We ran r²SCAN on Sr2CaBiO6 in R-3 and found that its formation energy per atom is -2.22 eV atom⁻¹.
When Sr2Ir3InGa4 in P-4m2 is calculated with r²SCAN, the bare Drude plasma energy is 3.92 eV, the minimum unscreened ħω_p over polarizations is 2.29 eV, the lowest-energy plasmon is 13.53 eV, the localized surface plasmon resonance quality factor −ε1/ε2 at 633 nm is 0.28, the percentage of solar radiation absorbed by an opaque slab is 37 % and the visible light transmission (VLT) through a 10 nm film is 26 %.
We ran r2SCAN with HSE06 band edges on Sb on Ge's site in GeS2 in I-42d and found that its donor level (+/0) above Ev is 1.73 eV, its donor level (+/0) below Ec is 1.97 eV, its acceptor level (0/−) above Ev is 1.97 eV and its acceptor level (0/−) below Ec is 1.73 eV.
We ran r²SCAN on rhombohedral Y8AuSe4S3 in R-3m and found that its real part of the relative permittivity at 633 nm is -2.9 and its imaginary permittivity ε″ at 633 nm is 7.9.
We ran r2SCAN+rVV10 on Pnma Co2Si(101) on R-3m Ge4As2Te7(0001) (remark: this method failed a lab check: work of separation) and found that its work per unit area to separate the interface into two free surfaces is 2.11 J m⁻².
When orthorhombic cesium scandium fluoride CsSc2F7 in Cmmm is calculated with optB88-vdW, the volume is 15.0 Å^3/atom.
We ran r²SCAN on monoclinic Ca-Y-Co-Ga compound CaY2Co4Ga2 in C2/m and found that its saturation magnetic polarisation Js is 0.36 T and its spin polarization of the density of states at the Fermi level is 47 %.
We ran r2SCAN+rVV10 on cubic indium aluminum phosphide In7AlP8 in F-43m (at 600 kelvin) and found that its phononic part of the thermal conductivity is 14 W/(m K), its isotopically pure κph is 14 W/(m K), its lattice contribution to the thermal conductivity with 100 nm grains is 5.4 W/(m K), its lattice component of thermal diffusivity is 8.8 mm²/s, its CV is 1.62 MJ/(m³ K) and its heat-capacity-weighted anharmonic phonon linewidth as a percentage of frequency is 1.1.
We ran r²SCAN on PaCu2Sn in P63/mmc and found that its main component Vzz of the EFG tensor at Cu is -3.06 ×10²¹ V/m², its EFG asymmetry (Cu) is 0.00, its Cu quadrupolar coupling constant CQ (absolute value) is 16.3 MHz, its highest pure quadrupole resonance frequency of copper is 8.14 MHz, its main component Vzz of the EFG tensor at Sn is -7.73 ×10²¹ V/m² and its EFG asymmetry (Sn) is 0.00.
We ran HSE on tetragonal K2ZnSiTe4 in I-42m and found that its calculated minimum direct band gap is 1.90 eV, its calculated Eg^SOC is 1.58 eV, its density is 4.35 g/cm3 and its energy relative to competing phases is 9 meV per atom.
When orthorhombic Mg-Ru-In compound MgRuIn in Amm2 (-3.6% equibiaxial strain in (001), other strain components zero) is calculated with GGA-PBEsol, the average DOS within approximately ±0.2 eV of the Fermi level is 0.417 states/eV per atom, the strain energy per atom is 43.69 meV per atom and the average of the two in-plane principal stresses (tension taken as positive) is -12.59 GPa.
When rhombohedral Ni3Sn2V(PO4)6 in R3 is calculated with r2SCAN+U, the calculated band gap is 1.36 eV.
We ran r²SCAN on monoclinic TlB3O6 in C2 and found that its B–O nearest-neighbor distance is 1.33 Å and its Tl–O nearest-neighbor distance is 2.22 Å.
When Sr3Zn8 in Immm is calculated with r²SCAN, the bulk modulus B is 46 GPa.
When monoclinic sodium thallium uranium sulfide NaTl3U2S6 in C2/m is calculated with r2SCAN+rVV10, the Tl 6s orbital occupancy per atom is 1.9, the EF-referenced center of mass of the occupied Tl 6s partial DOS is -5.25 eV, the Tl 6p orbital occupancy per atom is 0.9, the U 6d orbital occupancy per atom is 2.4, the U 5f orbital occupancy per atom is 2.9 and the EF-referenced center of mass of the occupied U 5f partial DOS is -1.30 eV.
We ran HSE06+SOC on mobile holes (h⁺) in monoclinic Ga2Se2S in Cc and found that its maximum PF/τ at room temperature is 8.9 ×10¹⁰ W/(m K² s), its maximum PF/τ at 600 K is 21 ×10¹⁰ W/(m K² s) and its maximum PF/τ at 900 K is 29 ×10¹⁰ W/(m K² s).
We ran r2SCAN+rVV10 shifted to the HSE06 gap on trigonal radium cadmium antimonide RaCd2Sb2 in P-3m1 and found that its index of refraction at 589 nm for light polarized perpendicular to the c-axis is 4.43 and its RI at 589 nm (along c) is 4.82.
When CaCrF5 in C2/c is calculated with r2SCAN+U, the C46 is -12.1 GPa.
We ran r²SCAN on Zr2TiAu in Ama2 and found that its mean Bader charge on zirconium atoms is 0.80 e, its mean Bader charge on titanium atoms is 0.80 e and its mean Bader charge on gold atoms is -2.40 e.
We ran r²SCAN on trigonal titanium chromium indium carbide Ti3CrIn2C2 in P3m1 and found that its saturation magnetic polarisation Js is 0.19 T and its spin polarization of the density of states at the Fermi level is 6 %.
We ran r2SCAN+rVV10 on C6H6NNaO3S in P21/c and found that its electron effective mass m* (in-plane) is 2.7 m₀, its m*_DOS (electrons) is 4.2 m₀, its CB effective density of states at room temperature is 2.2e+20 per cm³, its gap to the next-higher conduction band is 0.18 eV, its hole effective mass mp* is 6.3 m₀ and its in-plane hole mass is 4.3 m₀.
When Bi substituting for Si (Bi_Si) in β-silicon nitride is calculated with r2SCAN with HSE06 band edges, the triple acceptor level (2−/3−) above Ev is 5.24 eV and the triple acceptor level (2−/3−) below Ec is 0.53 eV.
When tetragonal La-Rh-Pt-Sn compound La2Rh3PtSn4 in P-4m2 is calculated with r²SCAN, the mean La Bader volume is 22.7 Å³, the mean Rh Bader volume is 22.6 Å³, the mean Pt Bader volume is 24.5 Å³ and the mean Sn Bader volume is 20.8 Å³.
When monoclinic C6H16Cl4CoN2 in C2/c is calculated with r2SCAN+rVV10, the magnetic moment at the Co site is 2.49 μB.
We ran r²SCAN on cubic La-Ni-Au compound La12Ni6Au in Im-3 and found that its Au 5d orbital occupancy per atom is 9.6 and its EF-referenced center of mass of the occupied Au 5d partial DOS is -4.29 eV.
We ran PBEsol+DMFT on tetragonal Hf-Ti-Ag compound HfTiAg3 in P4mm and found that its maximum dynamically screened moment of a d shell in the paramagnetic state is 0.558 μB, its largest instantaneous d-shell magnetic moment is 1.763 μB and its quasiparticle mass enhancement 1/Z is 1.357.
When hexagonal Mn-Fe-Ga compound MnFeGa in P63/mmc is calculated with r²SCAN, the largest atomic magnetic moment is 3.49 μB, the saturation magnetic polarisation Js is 1.75 T, the magnitude of the spin polarisation of the Fermi-level density of states is 70 % and the energetic preference for ferromagnetism over the lowest-lying alternative ordering is 29 meV per magnetic atom.
We ran r²SCAN on CaYGa2 in Amm2 and found that its real part of the relative permittivity at 633 nm is 2.6 and its imaginary permittivity ε″ at 633 nm is 14.
When zinc-blende MgSe in F-43m (at 300 K) is calculated with r2SCAN+rVV10, the phonon frequency at which cumulative κ_lat reaches 50% of the total is 62 cm⁻¹ and the phonon frequency at which cumulative κ_lat reaches 90% of the total is 102 cm⁻¹.
We ran r2SCAN shifted to the HSE06 gap on melilite-type Nd2Be2SiO7 and found that its index of refraction at 589 nm for light polarized perpendicular to the c-axis is 1.85 and its RI at 589 nm (along c) is 1.82.
We ran r2SCAN+rVV10 on 1T-Sc2CCl2 and found that its distance to the convex hull is 0.0 meV per atom, its cohesive energy (E_coh) is 5.63 eV atom⁻¹ and its density is 3.18 g/cm3.
We ran r2SCAN+rVV10 on monoclinic Ba3Ge2N2 in P21/m and found that its C46 is -4.1 GPa.